Calculated properties

When a (10-14)-oriented Sc2SbTe surface in R-3m, #166 is calculated with r2SCAN (remark: on (10−14), N next to Sc, H to Sb and Sc), the barrier to splitting gaseous NH3 in r2SCAN is 0.57 eV, the barrier to splitting adsorbed NH3 in r2SCAN is 1.65 eV and the transition-state energy for splitting NH3 in r2SCAN is 0.574 eV.

When KBaBiPoO6 in P21/m is calculated with r2SCAN, the plasma frequency is 1.33 eV, the rms Fermi velocity is 3.10 ×10⁵ m/s, the resistivity times mean free path is 101 ×10⁻¹⁶ Ω m², the lowest plasma frequency is 1.28 eV, the highest plasma frequency is 1.40 eV and the resistivity times mean free path along best axis is 86.0 ×10⁻¹⁶ Ω m².

We ran r2SCAN on La3Mg7Ga4 in C2/m (remark: metallic, and in good metals electrons carry most of the heat) and found that its bulk over shear modulus is 1.51, its longitudinal sound speed is 4.72 km/s, its transverse sound speed is 2.80 km/s, its mean sound speed is 3.10 km/s, its Debye temperature is 321 K and its minimum lattice thermal conductivity is 0.69 W/(m K).

We ran r2SCAN+rVV10 with HSE06 band edges on a film of tetragonal BaTiO3(100) on cubic BaZrO3(110) and found that its valence offset (film less substrate) is -0.230 eV and its conduction offset (film less substrate) is -1.62 eV.

We ran HSE06 on copper at a substitutional site in rhombohedral Sb (site fraction 1/32) (remark: doubtful: this method may have relaxed the cell to another structure than the given one) and found that its substitution energy is 0.94 eV.

When NiCu3Zn4 in P4/mmm, #123 is calculated with r2SCAN, the spin polarisation at Fermi level is 7 %.

When Hf3Ga3Al in Cmcm is calculated with r2SCAN, the field gradient Vzz (Al) is -0.86 ×10²¹ V/m², the field gradient's asymmetry (Al) is 0.89, the quadrupole coupling size (Al) is 3.05 MHz and the highest NQR line (Al) is 0.821 MHz.

When PbCo2Cl6 in C2/m, #12 is calculated with r2SCAN+U+rVV10, the theoretical least direct gap is 3.12 eV and the theoretical band gap with spin-orbit coupling is 2.93 eV.

When ZnSc5Se4 in I4/m is calculated with r2SCAN, the width of hyperbolic range is 0.00 eV and the mean interband ε2 from 800 to 2500 nm is 26.

We ran r2SCAN on Sr3Cu2Sn4 in C2/m, #12 and found that its volume is 28.8 Å³ per atom.

We ran PET-OMAD-S (machine-learned potential) on Zr6PtAl2 in P-62m and found that its lowest optical phonon at the zone centre (negative if imaginary) is 59.57 cm⁻¹.

We ran r2SCAN+rVV10 shifted to the HSE06 gap on C18H14CuN8 in P-1, #2 and found that its onset of direct absorption at 1 per μm is 4.41 eV, its theoretical onset above band gap is 0.42 eV, its onset of direct absorption at 10 per μm is 5.67 eV, its direct absorption at 589 nm is 0.00 per μm and its efficiency of an ideal solar cell 0.5 μm thick by direct absorption is 0.0 %.

When C8H3NOS2 in P21/c, #14 is calculated with r2SCAN+rVV10, the volume is 12.6 Å³ per atom.

When FeIn4 in Im-3m, #229 (120-degree spiral spin configuration) is calculated with rVV10, the net moment is 0.00 μB per atom.

When Zr2Au in C2/m, #12 is calculated with r2SCAN, the states at the Fermi level is 0.76 per eV per atom.

When La2CuSn2 in C2/m, #12 is calculated with r2SCAN, the energy of formation is -0.73 eV per atom.